First-principles data

tetragonal CoGa3 (space group P42/mnm, no. 136) | PBE+D3 | conventional cell volume 245.1 Å³ | number of formula units Z 4